Calculated properties

crystal	space group	method	result
gallium oxide	I4/mmm	r2SCAN+rVV10	conventional cell volume 101.2 Å³; number of formula units Z 2; volume per atom 10.12 Å³
AgBi4S7	Cm	r2SCAN+rVV10	conventional cell volume (Z = 2) 587.0 Å³
CdSn2As2	R-3m	r2SCAN+rVV10	conventional cell volume (hexagonal axes) 363.6 Å³; number of formula units Z 3
HfRuIr6	P4/mmm	MACE-MPA-0 (machine-learned potential)	conventional cell volume 119.8 Å³; number of atoms in the cell 8; volume per atom 14.97 Å³
HfTiGe4	Amm2	PET-OMat-S (machine-learned potential)	conventional cell volume 207.3 Å³; number of formula units Z 2; volume per atom 17.28 Å³
KZnAs	P63/mmc	r²SCAN	conventional cell volume 157.4 Å³; number of atoms in the cell 6
In2STe2	Imm2	BLYP	conventional cell volume (10 atoms) 385.6 Å³; volume per atom 38.56 Å³
SbAlP2	P3m1	rSCAN	conventional cell volume (Z = 1) 106.0 Å³
ytterbium(II) chloride	Pbca	r²SCAN	conventional cell volume (Z = 8) 595.9 Å³
WCoGe	Pnma	N12	conventional cell volume (12 atoms) 157.5 Å³
Lu2Pd2In	P4/mbm	r²SCAN	conventional cell volume 209.0 Å³; number of formula units Z 2
Mg6NiO8	Fm-3m	HSE	conventional cell volume 576.0 Å³; number of formula units Z 4